Computed values

When F8 H2 Pd1 Rb1 (P-1, No. 2) is calculated with r2SCAN shifted to the HSE06 gap, the direct absorption onset at α = 10 μm⁻¹ is 1.82 eV and the ideal solar conversion efficiency of a 0.5 micron thick PV cell without phonon-assisted absorption is 21.3 %.

When C12H16I3KMnO15 (#1) is calculated with r2SCAN+U+rVV10 shifted to the HSE06 gap, the direct absorption onset at α = 10 μm⁻¹ is 3.57 eV and the direct-transition absorption coefficient α(589 nm) is 0.00 per μm.

When the cesium copper iron chloride CsCuFe<sub>2</sub>Cl<sub>8</sub> (C2/m, No. 12) is calculated with r2SCAN+U+rVV10 shifted to the HSE06 gap, the direct absorption onset at α = 10 μm⁻¹ is 1.77 eV and the ideal solar conversion efficiency of a 0.5 micron thick PV cell without phonon-assisted absorption is 26.8 %.

We ran r2SCAN shifted to the HSE06 gap on the barium dysprosium bismuth oxide Ba<sub>2</sub>DyBiO<sub>6</sub> (Fm-3m, No. 225) and found that its direct absorption onset at α = 10 μm⁻¹ is 4.61 eV, its direct-transition absorption coefficient α(589 nm) is 0.00 per μm and its ideal solar conversion efficiency of a 0.5 micron thick PV cell without phonon-assisted absorption is 0.0 %.

We ran r2SCAN shifted to the HSE06 gap on the radium cerium palladium oxide Ra<sub>2</sub>CePdO<sub>6</sub> (Fm-3m, No. 225) and found that its direct absorption onset at α = 10 μm⁻¹ is 3.62 eV, its direct-transition absorption coefficient α(589 nm) is 0.00 per μm and its ideal solar conversion efficiency of a 0.5 micron thick PV cell without phonon-assisted absorption is 2.6 %.

We ran r2SCAN shifted to the HSE06 gap on the strontium iridium tantalum oxide Sr<sub>2</sub>IrTaO<sub>6</sub> (Fm-3m, No. 225) and found that its direct absorption onset at α = 10 μm⁻¹ is 4.66 eV, its direct-transition absorption coefficient α(589 nm) is 0.00 per μm and its ideal solar conversion efficiency of a 0.5 micron thick PV cell without phonon-assisted absorption is 0.1 %.

We ran r2SCAN+U shifted to the HSE06 gap on the cobalt fluoride CoF<sub>2</sub> (Pa-3, No. 205) and found that its direct absorption onset at α = 10 μm⁻¹ is 6.15 eV, its direct-transition absorption coefficient α(589 nm) is 0.00 per μm and its ideal solar conversion efficiency of a 0.5 micron thick PV cell without phonon-assisted absorption is 0.0 %.

We ran r2SCAN shifted to the HSE06 gap on Ba1 Na1 O6 Tb1 W1 (F-43m, No. 216) and found that its direct absorption onset at α = 10 μm⁻¹ is 4.52 eV, its direct-transition absorption coefficient α(589 nm) is 0.00 per μm and its ideal solar conversion efficiency of a 0.5 micron thick PV cell without phonon-assisted absorption is 0.0 %.